We ran r2SCAN meta-GGA on antiperovskite Ca3GeN and found that its density of states within about 0.2 eV of the Fermi level is 0.712 states/eV per atom, its shear modulus (Hill average) is 40.47 GPa, its Young's modulus (Hill average) is 99.40 GPa, its elastic constant C11 is 105.7 GPa, its elastic constant C12 is 38.52 GPa and its elastic constant C44 is 45.83 GPa.
When hexagonal PTa in P-6m2 (in the unit cell of MoP) is calculated with LDA (VWN), the density of states within about 0.2 eV of the Fermi level is 0.158 states/eV per atom and the mean Fermi velocity is 4.546 10⁵ m/s.
When A15-type GeV3 is calculated with DFT (PBE), the density of states within about 0.2 eV of the Fermi level is 1.454 states/eV per atom.
When Na2Zn in I4/mcm is calculated with PBEsol+D3(BJ), the density of states within about 0.2 eV of the Fermi level is 0.361 states/eV per atom.